First-principles data

r2SCAN+U gives Ni2MoO6 (P1) (remark: the magnetic order is undecided) a net moment of 0.2 μB per atom.

r2SCAN gives the GeSiCSn (010) surface (Pmm2) (13.2 Å thick) a work function of 4.3 eV.